Calculated properties

hybrid DFT (HSE06) predicts that zinc-blende BP (space group F-43m) (+0.5% uniaxial strain along [111]) has a theoretical band-gap energy of 2.03 eV. Measurements on unstrained BP (F-43m) find a band gap of 2.0 eV (298 K).
DFT (r2SCAN) predicts that the strontium lanthanum germanide Sr2La3Ge3 (space group #193) has an average volume per atom of 31.5 Å³/atom.
DFT (r2SCAN) predicts that the (110) face of Zr-Ir-Zn compound ZrIr2Zn (space group #225) has a surface energy σ of 2.14 J/m².
r2SCAN with spin-orbit coupling predicts that KSn2SbTe (space group #160) has an E_g (r2SCAN+SOC) of 0.33 eV and a r2SCAN topological gap of 0.00 eV.